DFT results

crystal; space group; theory; result
C₉H₉NO₅S; P1̄; r2SCAN+rVV10 shifted to the HSE06 gap; "refractive index for 589 nm light polarised at an angle of 28° to the a-axis 1.56; n (λ = 589 nm, E at 32° to c) 1.94; refractive index at 589 nm in a direction 41° from the b axis 2.10"
Rb3CeAc2Se6; C2/m; r2SCAN+rVV10 shifted to the HSE06 gap; "refractive index at 589 nm normal to the ab plane 1.99; n (E ∥ b, λ = 589 nm) 2.08; index of refraction for a-polarized light (589 nm) 2.08"
Ag₂CuRhCl₆; P1; r2SCAN+rVV10 shifted to the HSE06 gap; "refractive index for 589 nm light polarised at an angle of 30° to the a-axis 2.45; refractive index at 589 nm in a direction 53° from the b axis 2.53; n (λ = 589 nm, E at 37° to c) 2.71"
C₃₆H₃₀Cl₄O₂P₂Ti; P1̄; r2SCAN+rVV10 shifted to the HSE06 gap; "n (λ = 589 nm, E at 55° to c) 1.80; refractive index for 589 nm light polarised at an angle of 26° to the a-axis 1.88; refractive index at 589 nm in a direction 36° from the b axis 1.91"
C₄H₂N₅NaO; P2₁/c; r2SCAN+rVV10 shifted to the HSE06 gap; "index of refraction at 589 nm approximately perpendicular to the bc-plane 1.49; n (E ∥ b, λ = 589 nm) 1.80; n (λ = 589 nm, E at 10° to c) 1.86"
AcSAt; R3̄m; r2SCAN shifted to the HSE06 gap with spin–orbit coupling; "ordinary index n_o at 589 nm (E ⊥ c) 2.36; index of refraction along c at a wavelength of 589 nm 2.32"
C₂₀H₁₂Cl₂N₂; P1̄; r2SCAN+rVV10 shifted to the HSE06 gap; "n (λ = 589 nm, E at 30° to c) 1.66; refractive index for 589 nm light polarised at an angle of 53° to the a-axis 2.03; refractive index at 589 nm in a direction 34° from the b axis 2.35"
MgZn₂As₂; P3̄m1; r2SCAN shifted to the HSE06 gap; "ordinary index n_o at 589 nm (E ⊥ c) 4.18; index of refraction along c at a wavelength of 589 nm 4.21"
C₁₅H₁₁NO₂S; P1̄; r2SCAN+rVV10 shifted to the HSE06 gap; "refractive index for 589 nm light polarised at an angle of 16° to the a-axis 1.74; n (λ = 589 nm, E at 39° to c) 1.94; n (λ = 589 nm, E at 52° to c) 1.99"
C₈H₆CdClN₃O₃S; P2₁; r2SCAN+rVV10 shifted to the HSE06 gap; "n (E ∥ b, λ = 589 nm) 1.72; n (λ = 589 nm, E at 37° to c) 1.76; refractive index for 589 nm light polarised at an angle of 46° to the a-axis 1.92"
Cs₂PuB₂O₇; C2/c; r2SCAN shifted to the HSE06 gap; "refractive index for 589 nm light polarised at an angle of 17° to the a-axis 1.78; n (λ = 589 nm, E at 11° to c) 1.82; n (E ∥ b, λ = 589 nm) 1.86"
K₃Tl₃CrBr₈; C2/m; r2SCAN+U+rVV10 shifted to the HSE06 gap; "refractive index for 589 nm light polarised at an angle of 15° to the a-axis 1.79; n (E ∥ b, λ = 589 nm) 1.81; n (λ = 589 nm, E at 20° to c) 1.85"
GeV₂O₆; P1̄; r2SCAN+U shifted to the HSE06 gap; "refractive index at 589 nm in a direction 16° from the b axis 2.14; n (λ = 589 nm, E at 30° to c) 2.30; refractive index for 589 nm light polarised at an angle of 27° to the a-axis 2.80"
Tl₂PbCl₂F₂; I4/mmm; r2SCAN shifted to the HSE06 gap with spin–orbit coupling; "ordinary index n_o at 589 nm (E ⊥ c) 2.09; index of refraction along c at a wavelength of 589 nm 2.29"
Na₂NdBiTe₄; P2/m; r2SCAN+rVV10 shifted to the HSE06 gap; "refractive index at 589 nm for light polarized nearly perpendicular to the ab plane 3.46; refractive index for 589 nm light polarised at an angle of 6° to the a-axis 3.87; n (E ∥ b, λ = 589 nm) 4.15"
Y₂GeI₂; R3̄m; r2SCAN+rVV10 shifted to the HSE06 gap; "ordinary index n_o at 589 nm (E ⊥ c) 2.64; index of refraction along c at a wavelength of 589 nm 3.27"
RbSb2(PO4)(SO4)2; P-1; r2SCAN shifted to the HSE06 gap; "refractive index at 589 nm in a direction 21° from the b axis 1.72; refractive index for 589 nm light polarised at an angle of 19° to the a-axis 1.80; n (λ = 589 nm, E at 21° to c) 1.80"
LaVO₄; P2₁/c; r2SCAN shifted to the HSE06 gap; "n (E ∥ b, λ = 589 nm) 2.07; refractive index at 589 nm normal to the ab plane 2.08; index of refraction for a-polarized light (589 nm) 2.19"
Cs₆AlAs₃; P2₁/m; r2SCAN+rVV10 shifted to the HSE06 gap; "n (E ∥ b, λ = 589 nm) 3.03; n (λ = 589 nm, E at 10° to c) 3.30; index of refraction at 589 nm approximately perpendicular to the bc-plane 3.83"
KMgCoCl₅; C2/c; r2SCAN+U+rVV10 shifted to the HSE06 gap; "refractive index for 589 nm light polarised at an angle of 4° to the a-axis 1.69; n (E ∥ b, λ = 589 nm) 1.70; refractive index at 589 nm for light polarized nearly perpendicular to the ab plane 1.71"
BaPuO2N; P4/mmm; r2SCAN shifted to the HSE06 gap; "ordinary index n_o at 589 nm (E ⊥ c) 2.30; index of refraction along c at a wavelength of 589 nm 3.03"
Li₅V(PO₄)₂F₂; P2₁/c; r2SCAN+U shifted to the HSE06 gap; "refractive index for 589 nm light polarised at an angle of 35° to the a-axis 1.62; n (E ∥ b, λ = 589 nm) 1.63; n (λ = 589 nm, E at 35° to c) 1.64"
C₆H₈Li₂O₄; P1̄; r2SCAN+rVV10 shifted to the HSE06 gap; "refractive index for 589 nm light polarised at an angle of 25° to the a-axis 1.55; n (λ = 589 nm, E at 39° to c) 1.58; n (E ∥ b, λ = 589 nm) 1.63"
RbAg₂PS₄; I4̄2m; r2SCAN+rVV10 shifted to the HSE06 gap; "ordinary index n_o at 589 nm (E ⊥ c) 2.48; index of refraction along c at a wavelength of 589 nm 2.33"